Calculated properties

| Compound | Space group | System | Functional | Result |
|---|---|---|---|---|
| Ta₃Ir₄Ga | Pmmm | - | DFT (r2SCAN) | field gradient Vzz (Ga) 5.71 ×10²¹ V/m²; field gradient's asymmetry (Ga) 0.62; quadrupole coupling size (Ga) 23.6 MHz; highest NQR line (Ga) 12.5 MHz |
| In₃GaTe₂SeS | Cm | - | r²SCAN+D3(BJ) | shortest distance from Te to its first shell of neighbours 2.664 Å; longest distance from Te to its first shell of neighbours 2.836 Å |
| RbNaRuO₃ | C2/c | - | DFT (r2SCAN) | mean electron mass 4.00 m_e |
| HgZnS₂ | Cm | - | DFT (r2SCAN) | mean phonon frequency (Hg) 57 cm-1; mean phonon frequency (Zn) 144 cm-1; mean phonon frequency (S) 255 cm-1 |
| C15 NbCo2 | Fd-3m | neutral Co vacancy, Co-rich | DFT (r2SCAN) | unrelaxed formation energy 2.33 eV; change of net moment -0.2 μB |
| Cs₂Li₂CoO₄ | P1̄ | - | r²SCAN+U | nearest neighbours (Co–O) 1.76 Å; nearest neighbours (Li–O) 1.91 Å; nearest neighbours (Cs–O) 2.90 Å |
| La₅RuIn | P4/mmm | - | DFT (r2SCAN) | unscreened plasma energy of free electrons 3.40 eV; least unscreened plasma energy over polarisations 3.22 eV; lowest plasmon 10.10 eV; plasmonic quality −ε1/ε2 at 633 nm 0.21; sunlight absorbed by an opaque piece 38 %; daylight through a 10 nm film 23 % |
| Sr₃Au₄Zn₂Al₂ | P3̄m1 | - | DFT (r2SCAN) | nearest neighbours (Au–Al) 2.53 Å; nearest neighbours (Au–Zn) 2.57 Å; nearest neighbours (Sr–Au) 3.26 Å |
| LiCa₂SbO | P4/mmm | - | rMS-RPBEl | hole mass (harmonic mean over directions) 0.156 m_e |
| B₂PAs | P4̄m2 | +4.5% [100]/[001] shear strain | DFT (PBEsol) | lowest optical phonon at the zone centre (negative if imaginary) 244.8 cm⁻¹; mean lattice thermal conductivity at 300 K 366.6 W/(m K); lattice thermal conductivity across the c axis at 300 K 395.2 W/(m K); lattice thermal conductivity along the c axis at 300 K 309.5 W/(m K); mean lattice thermal conductivity at 300 K with a single isotope of each element 392.7 W/(m K) |
| WC-type ZrTe(101̄1)/δ-NbN(100), coincidence cell 2 | - | - | r²SCAN+rVV10 | shortest distance across 2.15 Å |
| CoGa on β-Ga2O3(100) | - | - | DFT (r2SCAN) | interface energy 1.17 J/m² |